Simulation summary

Y2ReB6 in Pbam by DFT (r2SCAN) -> theoretical band gap 0.0 eV
rhombohedral Al7S10 in No. 155, free carriers (electrons) by HSE06 with spin–orbit coupling -> highest power factor over relaxation time (300 K) 9.7 ×10¹⁰ W/(m K² s), highest power factor over relaxation time (600 K) 16 ×10¹⁰ W/(m K² s), highest power factor over relaxation time (900 K) 18 ×10¹⁰ W/(m K² s)
tetragonal Ba5GaI4 in No. 87 by r2SCAN+rVV10 -> formation energy -1.4 eV per atom
cubic ordered Sr0.75Ba0.25S in No. 221 by rev-vdW-DF2 -> volume 29 Å³ per atom
monoclinic MgBe2S3 in No. 9, (010) surface plane, outermost layer MgBeS, subsurface S by DFT (r2SCAN) -> surface energy 0.7 J/m²
monoclinic Co2FeSe4 in No. 12 by r2SCAN with spin–orbit coupling -> magnetic anisotropy constant 0.19 MJ/m³, magnetic anisotropy energy 0.15 meV per magnetic atom
Hg4SeTe3 in P-4m2 by DFT (PBEsol) (remark: doubtful: two programs disagree under PBEsol) -> volume 33 Å³ per atom
orthorhombic CsPbPO4 in No. 62 by DFT (r2SCAN) -> static dielectric constant 16
Li4CrO(PO4)2 in P-1 by r2SCAN+U -> energy above hull 38 meV/atom, density 2.87 g/cm³
Mg4Ag3 in R-3 by DFT (r2SCAN) -> plasma frequency 7.39 eV, rms Fermi velocity 12.0 ×10⁵ m/s, resistivity times mean free path 11.2 ×10⁻¹⁶ Ω m², lowest plasma frequency 7.36 eV, highest plasma frequency 7.40 eV, resistivity times mean free path along best axis 11.1 ×10⁻¹⁶ Ω m²
rhombohedral CaRhSb2 in No. 160 by r2SCAN+rVV10 -> mean Bader basin volume (Ca) 15.3 Å³, mean Bader basin volume (Rh) 20.8 Å³, mean Bader basin volume (Sb) 30.6 Å³
orthorhombic V2Ni3PtSi6 in No. 42 by DFT (r2SCAN) -> formation energy -0.4 eV per atom
tetragonal Co3RuPd4Si4 in No. 121 by hybrid DFT (HSE06) -> magnetic moment 0.4 μB per atom
orthorhombic LaIrSn3 in No. 31 by DFT (r2SCAN) -> reflectance (450 nm) 50 %, reflectance (550 nm) 50 %, reflectance (633 nm) 50 %, reflectance (650 nm) 51 %
monoclinic Cu6Au3Ge in No. 11 by DFT (r2SCAN) -> states at Fermi level with spin-orbit coupling 0.29 per eV per atom
Ti0.633Zr0.367S3 in P21/m, random alloy by hybrid DFT (HSE06) -> theoretical band gap with spin-orbit coupling 1.39 eV, theoretical least direct gap 1.41 eV, theoretical gap bowing 0.15 eV
Al2NP in P-4m2, -2.4% uniaxial strain along [100], other dimensions held by DFT (r2SCAN) -> energy relative to the unstrained cell 6.464 meV/atom, uniaxial stress, positive in tension -5.997 GPa
orthorhombic Ba2MnScS5 in No. 36 by r2SCAN+rVV10 -> mean spins with what they induce (Mn) 4 μB
Sc4O in Cmce by DFT (r2SCAN) -> plasma frequency 2.17 eV, rms Fermi velocity 2.10 ×10⁵ m/s, resistivity times mean free path 23.4 ×10⁻¹⁶ Ω m², lowest plasma frequency 1.74 eV, highest plasma frequency 2.51 eV, resistivity times mean free path along best axis 16.6 ×10⁻¹⁶ Ω m²
monoclinic Y4TiO4Se4 in No. 12 by r2SCAN with spin–orbit coupling (remark: The undoped crystal's own electrons and holes change the coefficient by 10 μV/K or more up to 10¹⁸ per cm³ at 600 K and up to 10²⁰ at 900 K, and the second set's often at heavier doping and lower temperature too. Those values, of which some even have their sign reversed, hang on the gap, and on giving electrons and holes the same relaxation time. r2SCAN usually makes a gap too narrow. HSE06 gives these bands a gap of 1.18 eV) -> undoped carriers of each sign (300 K) 2.8e+14 per cm³, undoped carriers of each sign (600 K) 5e+17 per cm³, undoped carriers of each sign (900 K) 7.8e+18 per cm³
C12H18N4 in P21/c by r2SCAN with spin–orbit coupling -> r2SCAN gap with the coupling 3.36 eV
monoclinic Ag15Pd2Ir15S32 in No. 10 by DFT (r2SCAN) -> magnetic moment 0.0 μB per atom
film of Ba2ZnSb2 (110) on RbErO2 (10-14) by r2SCAN+rVV10 -> work of separation 0.51 J/m², shortest distance across 2.80 Å, interface dipole 1.05 eV
tetragonal Ba2SrGeO in No. 123 by r2SCAN+rVV10 -> field gradient Vzz (O) 1.92 ×10²¹ V/m², field gradient's asymmetry (O) 0.00, quadrupole coupling size (O) 1.19 MHz, highest NQR line (O) 0.356 MHz
P63/mmc Ti2AlN(0001) on Ia-3 Dy2O3(110) by r2SCAN+rVV10 -> shortest distance across 1.96 Å, interface dipole 3.26 eV
orthorhombic VFeRuIr in No. 47 by DFT (r2SCAN) -> states at the Fermi level 0.65 per eV per atom
Ca2Au3ZnGa4 in P-4m2 by DFT (r2SCAN) -> shear modulus 21.8 GPa, Young's modulus 60.0 GPa, Poisson ratio 0.38, density 8.49 g/cm³, hydrostatic bulk modulus 79.2 GPa, universal anisotropy index 0.40
tetragonal Mn2OSe in No. 122 by DFT (PBEsol) (remark: not the ground state; without LO-TO splitting) -> highest zone-center phonon 416 cm⁻¹
rhombohedral Li3FeCuH6 in No. 166 by DFT (r2SCAN) -> energy above hull 48 meV/atom, cohesive energy 2.74 eV/atom, density 2.61 g/cm³
monoclinic Hf3SiO8 in No. 5 by DFT (r2SCAN) -> density 9.05 g/cm³, cohesive energy 7.44 eV/atom
monoclinic Ta3WMo in No. 12 by DFT (r2SCAN) -> resistivity times mean free path along worst axis 9.46 ×10⁻¹⁶ Ω m²
orthorhombic SrAgO2 in No. 65 by SG4 -> volume 15 Å³ per atom